Calculated properties

At the r²SCAN level, Sc₂Pt₂Zn (No. 71) shows a states at the Fermi level per eV per atom of its element (Sc 3d) of 1.03, a states at the Fermi level per eV per atom of its element (Pt 5d) of 0.13 and a states at the Fermi level per eV per atom of its element (Zn 3d) of 0.011. According to r²SCAN with spin–orbit coupling, electrons in SrRh2B2 (Fddd) (remark: The undoped crystal's own electrons and holes change the coefficient by 10 μV/K or more up to 10²¹ per cm³ at 300 K, up to 10²¹ at 600 K and up to 10²¹ at 900 K, and the second set's often at heavier doping and lower temperature too. Those values, of which some even have their sign reversed, hang on the overlap, and on giving electrons and holes the same relaxation time. r2SCAN can close a real gap. HSE06 gives these bands no gap) has a Seebeck coefficient at 300 K (doping 1e+18 per cm³) of 13 μV/K, a Seebeck coefficient at 300 K (doping 1e+19 per cm³) of 13 μV/K, a Seebeck coefficient at 300 K (doping 1e+20 per cm³) of 12 μV/K and a Seebeck coefficient at 300 K (doping 1e+21 per cm³) of 4 μV/K. According to r²SCAN+rVV10, MnAuInTe₃ (No. 63) has a sizes of spin moments (with spin-orbit coupling, Mn) of 4.07 μB and a net spin moment (with spin-orbit coupling) of 3.95 μB per formula unit. According to r²SCAN, lanthanum(III) tungstate (La₂W₃O₁₂) (No. 15) has a mean Bader charge (La) of 2.31 e, a mean Bader charge (W) of 3.02 e and a mean Bader charge (O) of -1.14 e. At the r²SCAN level, CaYbH₂Cl₂ (No. 99) (600 K) shows a median speed (heat carriers along the worst direction) of 1.4 km/s and a median lifetime (heat carriers along the worst direction) of 4.2 ps. At the r²SCAN level, Pb4CdF10 (R-3m) shows a volume of 16 Å³ per atom. According to vdW-DF3-opt1, the LaAuZnAs₂(112̄0) surface (No. 156) (slab thickness = 4.3 Å) has a calculated smallest direct gap of 1.061 eV. According to PBEsol, KSc₂FeO₆ (No. 148) (cell parameters taken from KLa₂FeO₆) has a largest spin moment on one atom of 2.164 μB. According to r²SCAN, GdRhZn (No. 62) has a field gradient Vzz (Gd) of 5.57 ×10²¹ V/m², a field gradient's asymmetry (Gd) of 0.21, a quadrupole coupling size (Gd) of 171 MHz, a highest NQR line (Gd) of 86.1 MHz, a field gradient Vzz (Rh) of -8.01 ×10²¹ V/m² and a field gradient's asymmetry (Rh) of 0.78. According to PET-OMAD-S (machine-learned potential), Al₂NP (No. 156) (+1% (0001) biaxial strain, out-of-plane dimension fixed) has an energy relative to the unstrained cell of 2.274 meV/atom and a mean in-plane stress, positive in tension of 2.381 GPa. According to r²SCAN, the Mn₂CoGe(011) surface (No. 44) (a half layer of Mn termination above Ge) has a work function of 4.0 eV. According to r²SCAN, Hf₃CrCo₈ (No. 160) has a resistivity times mean free path along worst axis of 24.4 ×10⁻¹⁶ Ω m² and a spin polarisation of current of 5 %.